Cl4 Mn3 Te1 (R-3m) | r²SCAN+U+rVV10 | atomic volume 23.6 Å³/atom